HSE06 gives the Cu<sub>2</sub>ZrS<sub>3</sub> (0 0 1) surface (C2/m, #12) (slab thickness = 19.2 Å) a calculated E<sub>g</sub>^dir of 1.442 eV.
r2SCAN+rVV10 with HSE06 band edges gives La substituting for Ca in Ca<sub>3</sub>In<sub>2</sub>As<sub>4</sub> (Pnnm, #58) (at (0.28, 0.2, 0), Wyckoff 4g, synthesis conditions most conducive to this defect) a defect formation energy at the valence band maximum (q = +1) of 0.09 eV and a defect formation energy at the valence band maximum (q = 0) of 0.96 eV.
r2SCAN predicts that Cs<sub>3</sub>Nb<sub>2</sub>BiO<sub>9</sub> (P-3m1, #164) has an electron effective mass of 0.34 m₀.
HSE06 gives Hg<sub>4</sub>SSe<sub>2</sub>Te (C2/m, #12) a V/N of 24.3 Å^3/atom.
r2SCAN + SOC predicts that Na<sub>2</sub>Pt<sub>3</sub>O<sub>8</sub> (C2/m, #12) has a magnetocrystalline anisotropy energy per unit volume of 14.6 MJ/m³, a MCA energy of 5.2 meV per magnetic atom and a spin part of the magnetisation of 0.14 T.
r2SCAN gives MnGaSn (I4/mmm, #139) a 298 K rms displacement ⟨u_c²⟩^(1/2) of manganese atoms of 0.087 Å, a u<sub>rms</sub>,⊥c(Mn, 298 K) of 0.094 Å, a 298 K rms displacement ⟨u_c²⟩^(1/2) of gallium atoms of 0.090 Å, a u<sub>rms</sub>,⊥c(Ga, 298 K) of 0.100 Å, a 298 K rms displacement ⟨u_c²⟩^(1/2) of tin atoms of 0.081 Å and a u<sub>rms</sub>,⊥c(Sn, 298 K) of 0.096 Å.
r2SCAN gives AlSiP (R3m, #160) a net magnetization of 0.00 μB per atom.
r2SCAN + SOC predicts that Ti2FeAl3 (P63/mmc) has an orbital moment of Ti for a-axis magnetisation of -0.001 μ_B.
r2SCAN+U+rVV10 predicts that (NH4)2MoF6 (P-3m1) has an effective DOS N<sub>v</sub> (T = 300 K) of 8.2e+20 per cm³, a valence-band separation E<sub>v1</sub> − E<sub>v2</sub> within the VBM spin channel of 0.00 eV and an energy distance to the opposite-spin VBM of 2.99 eV.
r2SCAN predicts that Sr3Al2P4 (C2/c) (at 600 K) has a wavenumber below which modes carry 50% of the heat in a polycrystal with 100 nm grains of 47 1/cm and a wavenumber below which modes carry 90% of the heat in a polycrystal with 100 nm grains of 175 1/cm.
r2SCAN gives SrLaMgTaO<sub>6</sub> (Pc, #7) (600 K) a median phonon mean free path for heat conduction of 29 nm, a median v<sub>g</sub> of heat-carrying phonons of 3.1 km/s and a median relaxation time of heat-carrying phonons of 6.2 ps.
r2SCAN predicts that BaPt2InSn (P21/m) has a C<sub>11</sub> of 121 GPa, a C<sub>12</sub> of 65.4 GPa, a C<sub>13</sub> of 74.4 GPa, a C<sub>22</sub> of 114 GPa, a C<sub>23</sub> of 75.4 GPa and a C<sub>33</sub> of 107 GPa.
r2SCAN+U gives BiCr3(BO3)4 (R32) a minimum B–O interatomic distance of 1.37 Å, a minimum Cr–O interatomic distance of 1.95 Å and a minimum Bi–O interatomic distance of 2.40 Å.
r2SCAN gives Li5Cr2N5 (P-1) an electronic density of states at the Fermi level N(E<sub>F</sub>) of 0.11 per eV per atom.
DD-RSH-CAM gives a missing Ag atom in AgAlGe<sub>2</sub>O<sub>6</sub> (C2/c, #15) (remark: further charges may be stable) a (−/0) charge transition level above the VBM of 1.66 eV and a (−/0) charge transition level below the CBM of 3.86 eV.
r2SCAN predicts that SrMnOS (Cmc2<sub>1</sub>, #36) has a mean Bader basin volume V<sub>Bader</sub> of Sr of 18.3 Å^3, a mean Bader basin volume V<sub>Bader</sub> of Mn of 13.5 Å^3, a mean Bader basin volume V<sub>Bader</sub> of O of 16.7 Å^3 and a mean Bader basin volume V<sub>Bader</sub> of S of 32.0 Å^3.